When InCo2Nd2 [Cmmm] is calculated with r2SCAN, quasi-harmonic to first order, the average linear CTE at room temperature (r2SCAN) is 11.71 ppm/°C, the average linear thermal expansion coefficient from 300 to 1000 K calculated with r2SCAN is 12.0 ppm/°C, the mode-averaged Grüneisen parameter at room temperature calculated with the r²SCAN functional is 1.27 and the constant-volume thermal pressure coefficient at room temperature from the r2SCAN functional is 2.26 MPa/K.
We ran r2SCAN, quasi-harmonic to first order on Ga2Co3Mn3 [R3m] and found that its average linear CTE at room temperature (r2SCAN) is 12.1 ppm/°C, its average linear thermal expansion coefficient from 300 to 1000 K calculated with r2SCAN is 13.0 ppm/°C, its mode-averaged Grüneisen parameter at room temperature calculated with the r²SCAN functional is 1.62 and its constant-volume thermal pressure coefficient at room temperature from the r2SCAN functional is 5.08 MPa/K.